At the DFT (r2SCAN) level, Ag2 Al3 Zn4 [P3m1, #156] shows an interband ε2 (0.5 eV) of 202, an interband ε2 (0.75 eV) of 177, an interband ε2 (1 eV) of 112, an interband ε2 (1.25 eV) of 53, an interband ε2 (1.5 eV) of 37 and an interband ε2 (2 eV) of 18.
According to DFT (r2SCAN), Hf5 Pd1 Rh6 [Immm, #71] has an interband ε2 (3 eV) of 15 and an interband ε2 (5 eV) of 14.